Within r2SCAN+rVV10, cubic Cs2ZrI6 is found to have a net magnetization of 0.0 μB per atom.
RuPo2 (R3, No. 146) was studied in r2SCAN+rVV10, where its net magnetization equals 0.0 μB per atom.
Within r2SCAN+D4, NH4H2PSe2 (Cmme) is found to have a net magnetization of 0.0 μB per atom.
Within r2SCAN, RbSrAs (P4/nmm, No. 129) is found to have a net magnetization of 0.0 μB per atom.
Within PBEsol, La3Al (Pm-3m, No. 221) is found to have a net magnetization of 0.0 μB per atom.
CaHf2S4 (C2/m) was studied in r2SCAN, where its net magnetization equals 0.0 μB per atom.
ferroelectric CsH2PO4 was studied in r2SCAN+rVV10, where its net magnetization equals 0.0 μB per atom.
ScSbSe3 (R3m, No. 160) was studied in r2SCAN+D4, where its net magnetization equals 0.0 μB per atom.
L12 TiIr3 was studied in PBE, where its net magnetization equals 0.0 μB per atom.
Within r2SCAN+rVV10, CsNbW2Se6 (P-62m, No. 189) is found to have a net magnetization of 0.0 μB per atom.
Within r2SCAN, SrCa (Fd-3m, No. 227) is found to have a net magnetization of 0.2 μB per atom.
InTi6S8 (P-6) was studied in r2SCAN, where its net magnetization equals 0.0 μB per atom.
Within r2SCAN, LiGaS2 (P-4m2) is found to have a net magnetization of 0.0 μB per atom.
Within r2SCAN+U, Ba2VO(PO4)2·H2O (Cm) is found to have a net magnetization of 0.0 μB per atom.
Within r2SCAN, HgPb5Sn2 (P4/mmm) is found to have a net magnetization of 0.0 μB per atom.
Within PBE, GdZn3 (Pnma) is found to have a net magnetization of 1.8 μB per atom.
RbInSn2Se6 (P1, No. 1) was studied in r2SCAN, where its net magnetization equals 0.0 μB per atom.
zinc-blende MgTe was studied in r2SCAN+rVV10, where its net magnetization equals 0.0 μB per atom.
RbK2Tl2Cl5 (Immm, No. 71) was studied in r2SCAN+rVV10, where its net magnetization equals 0.0 μB per atom.
NaCu2Ge2 (I4/mmm) was studied in r2SCAN, where its net magnetization equals 0.0 μB per atom.
KW2O6 (P4/mmm, No. 123) was studied in r2SCAN, where its net magnetization equals 0.0 μB per atom.
Within r2SCAN+rVV10, Rb3BiBr6 (R-3, No. 148) is found to have a net magnetization of 0.0 μB per atom.
AgAuCl2 (C2/m, No. 12) was studied in optB86b-vdW, where its net magnetization equals 0.0 μB per atom.
LiCu3 (P4/mmm, No. 123) was studied in PBEsol, where its net magnetization equals 0.0 μB per atom.